AlBiSr2O6 [P21/c] by r²SCAN => elastic constant (C44) 91.4 GPa, elastic constant (C55) 96.1 GPa, elastic constant (C66) 50.0 GPa, elastic constant (C15) 2.1 GPa, elastic constant (C25) 7.8 GPa, elastic constant (C35) -9.3 GPa
Nb4GaC2 [R-3m] by r²SCAN => phonon-limited resistivity at 300 K 26.0 μΩ cm
Ni2SrO4 [P21/m] by HSE => calculated band gap 2.03 eV
Eu2Pt4AlSi3 [P-4m2] by r²SCAN => field gradient Vzz (Eu) 6.63 ×10²¹ V/m², field gradient's asymmetry (Eu) 0.23, quadrupole coupling size (Eu) 145 MHz, highest NQR line (Eu) 42.9 MHz, field gradient Vzz (Al) -1.14 ×10²¹ V/m², field gradient's asymmetry (Al) 0.04
CrSnVO6 [P42nm] by r2SCAN+U => Neel temperature 27 K, mean field temperature 35 K, Curie Weiss temperature 23 K, magnon bandwidth 8.6 meV, fastest magnon speed 1.2 km/s
BaSr3Zr4O12 [Pm], at 300 K by r²SCAN => frequency below which heat is carried (50%) 66 cm-1, frequency below which heat is carried (90%) 307 cm-1
CrCoF7 [I4/m] by r2SCAN+U+rVV10 => magnetic moment 0.00 μB per atom